Computed values

SnCl2 (Fm-3m) by rev-vdW-DF2 → unit cell volume (12 atoms) 328.0 Å³, volume per atom 27.34 Å³
MnNiAs (#62) by r2SCAN → unit cell volume 172.6 Å³, number of atoms in the cell 12
HfPtPd2 (P4/mmm) by r2SCAN → unit cell volume 63.49 Å³, number of formula units Z 1
Ca$_3$Mg$_2$Au$_2$P$_4$ (#164) by r2SCAN → unit cell volume (Z = 1) 233.2 Å³
Hf$_2$RhPd$_2$Si$_2$ (#55) by PBE → unit cell volume (Z = 2) 224.7 Å³
monoclinic LiVO3 (C2/c) by r2SCAN → unit cell volume (Z = 8) 465.2 Å³, volume per atom 11.63 Å³
WMoRuO$_9$ (#99) by PBEsol → unit cell volume 161.0 Å³, number of formula units Z 1, volume per atom 13.41 Å³
Hf2ZnC (P63/mmc) by r2SCAN → unit cell volume (8 atoms) 130.4 Å³
Ba2Pt3AgGa4 (P-4m2) by r2SCAN → unit cell volume 214.8 Å³, number of atoms in the cell 10, volume per atom 21.48 Å³
Ba$_3$LaAg$_4$ (#123) by PBEsol → unit cell volume 243.8 Å³, number of atoms in the cell 8, volume per atom 30.47 Å³
La$_2$NAs (#123) by HSE06 → unit cell volume 97.67 Å³, number of formula units Z 1
Bi$_6$O$_8$S (#148) by HSEsol → unit cell volume (hexagonal axes) 814.0 Å³, number of atoms in the cell 45
Be3SiB2 (Pn-3m) by PBE → unit cell volume (Z = 2) 103.0 Å³
WNbC (#164) by MS1 → unit cell volume 78.84 Å³, number of formula units Z 2
ScAg$_3$As$_2$O$_8$ (#12) by PBEsol → unit cell volume (28 atoms) 369.5 Å³
HfGe$_5$N$_8$ (#166) by LDA → unit cell volume (hexagonal axes) 435.4 Å³, number of atoms in the cell 42, volume per atom 10.37 Å³